- Ir (Fm-3m, fcc, MgO pressure medium, to 35 GPa, 300 K): bulk modulus (lab-measured) 360 GPa
- Si (isothermal): bulk modulus (lab-measured) 99 GPa